| compound | symmetry | expt. | method | result |
|---|---|---|---|---|
| Pd5SiSb | P4/mmm, No. 123 | - | DFT-r2SCAN | formation energy relative to the convex hull 3 meV atom⁻¹; cohesive energy 4.50 eV per atom; total DOS at the Fermi energy 0.35 per eV per atom; bare Sommerfeld coefficient 5.81 mJ/(mol K²); D_calc 10.25 g/cm3; DFT+SOC formation energy -0.537 eV per atom |
| CaMgPd4Sn2 | R-3m, No. 166 | - | DFT-r2SCAN | formation energy relative to the convex hull 28 meV atom⁻¹; cohesive energy 4.03 eV per atom; total DOS at the Fermi energy 0.36 per eV per atom; bare Sommerfeld coefficient 6.72 mJ/(mol K²); D_calc 8.23 g/cm3; DFT+SOC formation energy -0.687 eV per atom |
| ZrMoMn4 | F-43m | - | DFT-r2SCAN | formation energy relative to the convex hull 90 meV atom⁻¹; cohesive energy 4.03 eV per atom; total DOS at the Fermi energy 0.63 per eV per atom; bare Sommerfeld coefficient 8.94 mJ/(mol K²); D_calc 7.42 g/cm3 |
| V5W5Cr2 | C2/m, No. 12 | - | DFT-r2SCAN | formation energy relative to the convex hull 62 meV atom⁻¹; cohesive energy 5.85 eV per atom; total DOS at the Fermi energy 0.64 per eV per atom; bare Sommerfeld coefficient 18.0 mJ/(mol K²); D_calc 12.57 g/cm3; DFT+SOC formation energy 0.004 eV per atom |
| ordered Zr0.5Ti0.5Pd3 | P4/mmm, No. 123 | - | DFT-r2SCAN | formation energy relative to the convex hull 17 meV atom⁻¹; cohesive energy 5.11 eV per atom; total DOS at the Fermi energy 0.23 per eV per atom; bare Sommerfeld coefficient 2.12 mJ/(mol K²); D_calc 10.5 g/cm3 |
| BaMg2Ag4Zn | R-3m, No. 166 | - | DFT-r2SCAN | formation energy relative to the convex hull 105 meV atom⁻¹; cohesive energy 2.43 eV per atom; total DOS at the Fermi energy 0.42 per eV per atom; bare Sommerfeld coefficient 7.84 mJ/(mol K²); D_calc 6.25 g/cm3 |
| Cs2AgCu2F7 | I4/mmm, No. 139 | - | DFT-r2SCAN | formation energy relative to the convex hull 61 meV atom⁻¹; cohesive energy 3.61 eV per atom; total DOS at the Fermi energy 0.14 per eV per atom; bare Sommerfeld coefficient 4.0 mJ/(mol K²); D_calc 5.49 g/cm3 |
| ScMoNi6 | Pmm2, No. 25 | - | DFT-r2SCAN | formation energy relative to the convex hull 24 meV atom⁻¹; cohesive energy 4.90 eV per atom; total DOS at the Fermi energy 0.73 per eV per atom; bare Sommerfeld coefficient 13.76 mJ/(mol K²); D_calc 8.56 g/cm3 |
| Ti9ZnBi2 | P4/mmm, No. 123 | - | DFT-r2SCAN | formation energy relative to the convex hull 57 meV atom⁻¹; cohesive energy 4.13 eV per atom; total DOS at the Fermi energy 0.83 per eV per atom; bare Sommerfeld coefficient 23.4 mJ/(mol K²); D_calc 7.02 g/cm3; DFT+SOC formation energy -0.093 eV per atom |
| RbSrRu2O8 | C2/m, No. 12 | - | DFT-r2SCAN | formation energy relative to the convex hull 69 meV atom⁻¹; cohesive energy 4.61 eV per atom; total DOS at the Fermi energy 0.44 per eV per atom; bare Sommerfeld coefficient 12.4 mJ/(mol K²); D_calc 3.72 g/cm3 |
| W5RuIr6 | Immm, No. 71 | - | DFT-r2SCAN | formation energy relative to the convex hull 53 meV atom⁻¹; cohesive energy 7.67 eV per atom; total DOS at the Fermi energy 0.50 per eV per atom; bare Sommerfeld coefficient 14.0 mJ/(mol K²); D_calc 20.44 g/cm3; DFT+SOC formation energy -0.262 eV per atom |
| Y3Sc3IrGe2 | Amm2, No. 38 | - | DFT-r2SCAN | formation energy relative to the convex hull 0.0 meV atom⁻¹; cohesive energy 5.23 eV per atom; total DOS at the Fermi energy 0.48 per eV per atom; bare Sommerfeld coefficient 10.17 mJ/(mol K²); D_calc 5.97 g/cm3; DFT+SOC formation energy -0.865 eV per atom |
| CrRhIr3 | Cm, No. 8 | - | DFT-r2SCAN | formation energy relative to the convex hull 66 meV atom⁻¹; cohesive energy 6.19 eV per atom; total DOS at the Fermi energy 0.83 per eV per atom; bare Sommerfeld coefficient 9.80 mJ/(mol K²); D_calc 17.54 g/cm3; DFT+SOC formation energy -0.139 eV per atom |
| AlZr4S8 | F-43m | - | DFT-r2SCAN | formation energy relative to the convex hull 42 meV atom⁻¹; cohesive energy 5.54 eV per atom; total DOS at the Fermi energy 0.33 per eV per atom; bare Sommerfeld coefficient 10.0 mJ/(mol K²); D_calc 3.82 g/cm3 |
| Ba3La3MgSe8 | R-3m, No. 166 | - | r2SCAN+rVV10 | formation energy relative to the convex hull 91 meV atom⁻¹; cohesive energy 5.02 eV per atom; total DOS at the Fermi energy 0.26 per eV per atom; bare Sommerfeld coefficient 9.2 mJ/(mol K²); D_calc 5.04 g/cm3 |
| MgFe3Pd12 | P4/mmm | - | DFT-r2SCAN | formation energy relative to the convex hull 4 meV atom⁻¹; cohesive energy 4.29 eV per atom; total DOS at the Fermi energy 0.61 per eV per atom; bare Sommerfeld coefficient 22.9 mJ/(mol K²); D_calc 10.46 g/cm3 |
| HfZrTiNi2Pd2As4 | Pm, No. 6 | - | DFT-r2SCAN | formation energy relative to the convex hull 22 meV atom⁻¹; cohesive energy 4.98 eV per atom; total DOS at the Fermi energy 0.12 per eV per atom; bare Sommerfeld coefficient 3.2 mJ/(mol K²); D_calc 8.70 g/cm3; DFT+SOC formation energy -0.819 eV per atom |
| CaLa2Co9 | R-3m, No. 166 | - | DFT-r2SCAN | formation energy relative to the convex hull 109 meV atom⁻¹; cohesive energy 4.29 eV per atom; total DOS at the Fermi energy 0.70 per eV per atom; bare Sommerfeld coefficient 19.9 mJ/(mol K²); D_calc 7.58 g/cm3 |
| Ti5SbP2 | I4/mcm, No. 140 | - | DFT-r2SCAN | formation energy relative to the convex hull 0.0 meV atom⁻¹; cohesive energy 5.15 eV per atom; total DOS at the Fermi energy 0.46 per eV per atom; bare Sommerfeld coefficient 8.64 mJ/(mol K²); D_calc 5.56 g/cm3; DFT+SOC formation energy -1.058 eV per atom |
| FeAsSe | Pmn21 | FeAsSe (arsenopyrite type, P21/c): density 7.24 g/cm³ (298 K, X-ray density) | DFT-r2SCAN | formation energy relative to the convex hull 50 meV atom⁻¹; cohesive energy 3.59 eV per atom; total DOS at the Fermi energy 0.09 per eV per atom; bare Sommerfeld coefficient 0.60 mJ/(mol K²); D_calc 7.14 g/cm3 |
| TiNbMo6 | Amm2 | - | DFT-r2SCAN | formation energy relative to the convex hull 27 meV atom⁻¹; cohesive energy 5.71 eV per atom; total DOS at the Fermi energy 0.55 per eV per atom; bare Sommerfeld coefficient 10.40 mJ/(mol K²); D_calc 9.38 g/cm3 |
| Sc3Pt4In4 | Immm | - | DFT-r2SCAN | formation energy relative to the convex hull 73 meV atom⁻¹; cohesive energy 4.93 eV per atom; total DOS at the Fermi energy 0.34 per eV per atom; bare Sommerfeld coefficient 8.8 mJ/(mol K²); D_calc 10.51 g/cm3; DFT+SOC formation energy -0.877 eV per atom |
| ordered Hf0.5Zr0.5Ir3 | P4/mmm, No. 123 | - | DFT-r2SCAN | formation energy relative to the convex hull 1 meV atom⁻¹; cohesive energy 7.67 eV per atom; total DOS at the Fermi energy 0.65 per eV per atom; bare Sommerfeld coefficient 6.16 mJ/(mol K²); D_calc 19.19 g/cm3; DFT+SOC formation energy -0.816 eV per atom |
| V3CrIr6 | P21/m | - | DFT-r2SCAN | formation energy relative to the convex hull 36 meV atom⁻¹; cohesive energy 6.50 eV per atom; total DOS at the Fermi energy 0.65 per eV per atom; bare Sommerfeld coefficient 15.2 mJ/(mol K²); D_calc 16.45 g/cm3; DFT+SOC formation energy -0.478 eV per atom |
| BaPt2GeSi | P4/nmm, No. 129 | - | DFT-r2SCAN | formation energy relative to the convex hull 102 meV atom⁻¹; cohesive energy 5.23 eV per atom; total DOS at the Fermi energy 0.48 per eV per atom; bare Sommerfeld coefficient 5.60 mJ/(mol K²); D_calc 10.35 g/cm3; DFT+SOC formation energy -0.820 eV per atom |
| Mg4RhAg3 | P4/mmm, No. 123 | - | DFT-r2SCAN | formation energy relative to the convex hull 1 meV atom⁻¹; cohesive energy 2.91 eV per atom; total DOS at the Fermi energy 0.28 per eV per atom; bare Sommerfeld coefficient 5.20 mJ/(mol K²); D_calc 6.35 g/cm3 |
| Mg2Ni3Si | P63/mmc, No. 194 | - | DFT-r2SCAN | formation energy relative to the convex hull 11 meV atom⁻¹; cohesive energy 4.11 eV per atom; total DOS at the Fermi energy 0.42 per eV per atom; bare Sommerfeld coefficient 5.94 mJ/(mol K²); D_calc 5.43 g/cm3 |
| Sr2CaPd4Ge3 | P-4m2 | - | DFT-r2SCAN | formation energy relative to the convex hull 67 meV atom⁻¹; cohesive energy 4.10 eV per atom; total DOS at the Fermi energy 0.51 per eV per atom; bare Sommerfeld coefficient 12.1 mJ/(mol K²); D_calc 6.76 g/cm3 |
| ScMgRu4Ga2 | P4/mmm | - | DFT-r2SCAN | formation energy relative to the convex hull 117 meV atom⁻¹; cohesive energy 4.85 eV per atom; total DOS at the Fermi energy 0.97 per eV per atom; bare Sommerfeld coefficient 18.24 mJ/(mol K²); D_calc 8.79 g/cm3 |
| ScHf2Zr3N6 | C2/m, No. 12 | - | DFT-r2SCAN | formation energy relative to the convex hull 23 meV atom⁻¹; cohesive energy 7.20 eV per atom; total DOS at the Fermi energy 0.27 per eV per atom; bare Sommerfeld coefficient 7.7 mJ/(mol K²); D_calc 8.93 g/cm3; DFT+SOC formation energy -1.990 eV per atom |
| Mg3Al2 | P4132, No. 213 | - | DFT-r2SCAN | formation energy relative to the convex hull 0.0 meV atom⁻¹; cohesive energy 2.48 eV per atom; total DOS at the Fermi energy 0.33 per eV per atom; bare Sommerfeld coefficient 3.90 mJ/(mol K²); D_calc 2.14 g/cm3 |
| SrRhCd2 | Cmcm, No. 63 | - | DFT-r2SCAN | formation energy relative to the convex hull 23 meV atom⁻¹; cohesive energy 2.70 eV per atom; total DOS at the Fermi energy 0.47 per eV per atom; bare Sommerfeld coefficient 4.40 mJ/(mol K²); D_calc 7.29 g/cm3 |